r²SCAN+rVV10 run on FeWO4Cl in P4/nmm (remark: not the ground state) finished: magnetic moment = 5.00 μB/formula unit
r²SCAN run on ReMn2B in Cmcm finished: net magnetic moment = 0.00 μB per formula unit